## Ba6PdPt2 in P-31m
r2SCAN+rVV10 results
n(Ba 5p) per atom summed over filled states: 6.0
occupied Ba 5p band center relative to the Fermi level: -14.18 eV
n(Pd 4d) per atom summed over filled states: 9.7
occupied Pd 4d band center relative to the Fermi level: -2.89 eV
n(Pt 5d) per atom summed over filled states: 9.5
occupied Pt 5d band center relative to the Fermi level: -3.02 eV

## CsErTa6Br18 in P-31c
r2SCAN+rVV10 results
n(Cs 5p) per atom summed over filled states: 6.0
normalized first moment of the occupied Cs 5p projected density of states about the VBM: -9.14 eV
n(Er 5d) per atom summed over filled states: 1.7
n(Ta 5d) per atom summed over filled states: 3.8
normalized first moment of the occupied Ta 5d projected density of states about the VBM: -3.16 eV
n(Br 4p) per atom summed over filled states: 5.3

## Sr2IrPt3Ge4 in P-4m2
DFT (r2SCAN) results
n(Ir 5d) per atom summed over filled states: 8.2
occupied Ir 5d band center relative to the Fermi level: -3.08 eV
n(Pt 5d) per atom summed over filled states: 9.0
occupied Pt 5d band center relative to the Fermi level: -3.98 eV
n(Ge 4s) per atom summed over filled states: 1.5
occupied Ge 4s band center relative to the Fermi level: -9.14 eV

## Y6Ir5Zn in Immm
DFT (r2SCAN) results
n(Y 4d) per atom summed over filled states: 2.2
occupied Y 4d band center relative to the Fermi level: -2.71 eV
n(Ir 5d) per atom summed over filled states: 8.1
occupied Ir 5d band center relative to the Fermi level: -2.53 eV
n(Zn 3d) per atom summed over filled states: 9.9
occupied Zn 3d band center relative to the Fermi level: -7.60 eV

## CsLi6IrO6 in R-3m
DFT (r2SCAN) results
n(Cs 5p) per atom summed over filled states: 5.8
normalized first moment of the occupied Cs 5p projected density of states about the VBM: -8.68 eV
n(Ir 5d) per atom summed over filled states: 6.4
normalized first moment of the occupied Ir 5d projected density of states about the VBM: -4.34 eV
n(O 2p) per atom summed over filled states: 5.2
normalized first moment of the occupied O 2p projected density of states about the VBM: -3.25 eV

## Y2CuP2O in C2/m
DFT (r2SCAN) results
n(Y 4d) per atom summed over filled states: 1.7
normalized first moment of the occupied Y 4d projected density of states about the VBM: -4.03 eV
n(Cu 3d) per atom summed over filled states: 9.7
normalized first moment of the occupied Cu 3d projected density of states about the VBM: -3.48 eV
n(P 3p) per atom summed over filled states: 3.9
normalized first moment of the occupied P 3p projected density of states about the VBM: -3.48 eV

## EuPt2Si2 in I4/mmm
DFT (r2SCAN) results
n(Eu 5d) per atom summed over filled states: 1.9
occupied Eu 5d band center relative to the Fermi level: -3.69 eV
n(Eu 4f) per atom summed over filled states: 6.7
occupied Eu 4f band center relative to the Fermi level: -0.42 eV
n(Pt 5d) per atom summed over filled states: 9.0
occupied Pt 5d band center relative to the Fermi level: -4.21 eV

## Na4Br3Cl in Pm-3m
r2SCAN+rVV10 results
n(Br 4p) per atom summed over filled states: 5.7
normalized first moment of the occupied Br 4p projected density of states about the VBM: -0.85 eV
n(Cl 3p) per atom summed over filled states: 5.8
normalized first moment of the occupied Cl 3p projected density of states about the VBM: -1.01 eV

## Ba6ZnIn3 in P2_1/m
DFT (r2SCAN) results
n(Ba 5p) per atom summed over filled states: 6.0
occupied Ba 5p band center relative to the Fermi level: -14.40 eV
n(Zn 3d) per atom summed over filled states: 10
occupied Zn 3d band center relative to the Fermi level: -7.21 eV
n(In 5s) per atom summed over filled states: 1.6
occupied In 5s band center relative to the Fermi level: -4.97 eV

## Pd15Zn4Bi in P4/mmm
DFT (r2SCAN) results
n(Pd 4d) per atom summed over filled states: 9.4
occupied Pd 4d band center relative to the Fermi level: -2.60 eV
n(Zn 3d) per atom summed over filled states: 10
occupied Zn 3d band center relative to the Fermi level: -6.98 eV
n(Bi 6s) per atom summed over filled states: 1.8
occupied Bi 6s band center relative to the Fermi level: -11.07 eV

## ZnSnF6 in P-31c
DFT (r2SCAN) results
n(F 2p) per atom summed over filled states: 5.7
normalized first moment of the occupied F 2p projected density of states about the VBM: -2.07 eV

## SrGa2O4 in I-42d
DFT (r2SCAN) results
n(Ga 4s) per atom summed over filled states: 0.5
normalized first moment of the occupied Ga 4s projected density of states about the VBM: -5.06 eV
n(Ga 4p) per atom summed over filled states: 0.8
normalized first moment of the occupied Ga 4p projected density of states about the VBM: -2.73 eV
n(O 2p) per atom summed over filled states: 5.0
normalized first moment of the occupied O 2p projected density of states about the VBM: -1.62 eV